MgAl2TeS6 (space group C2/c) by DFT (r2SCAN) => CV at 50 K 50 J/(mol K), CV at 100 K 117 J/(mol K), CV at 200 K 190 J/(mol K), CV at 298 K 218 J/(mol K), CV at 600 K 241 J/(mol K), CV at 1000 K 246 J/(mol K)
InVO4 (space group Cmcm) by DFT (r2SCAN) => CV at 50 K 17.4 J/(mol K), CV at 100 K 46.8 J/(mol K), CV at 200 K 88.2 J/(mol K), CV at 298 K 109.8 J/(mol K), CV at 600 K 135.6 J/(mol K), CV at 1000 K 144.0 J/(mol K)